DFT results

* ZnLa₂BaS₅ [I4/mcm, No. 140], absolute temperature 600 K: r²SCAN cubic-to-harmonic force ratio in percent at classical thermal displacements 25, 100 × τ_4ph⁻¹/τ_total⁻¹ for heat-carrying modes 15, percentage contribution of tunneling to thermal conductivity 36
* chalcostibite-type copper antimony diselenide, N_Se, growth environment most conducive to this defect, lattice site 4c (0.12, 0.25, 0.32): r2SCAN+rVV10 with HSE06 band edges formation energy ΔE_f with the Fermi level at the center of the bandgap 2.11 eV
* ordered Mg₀.₅Hg₀.₅Te [P3m1, No. 156]: r2SCAN+rVV10 electron DOS mass m_de 0.078 m0, CB effective density of states at 300 K 5.5e+17 per cm³, spacing of the two lowest CBs 1.96 eV, hole mass 0.74 m0, valence-band density-of-states effective mass 1.3 m0, effective valence band density of states (300 K) 3.8e+19 per cm³
* PuNaRbCl₆ [P3̄1c, No. 163]: r2SCAN+rVV10 nearest-neighbour bond length d(Pu–Cl) 2.61 Å, nearest-neighbour bond length d(Na–Cl) 2.77 Å, nearest-neighbour bond length d(Rb–Cl) 3.23 Å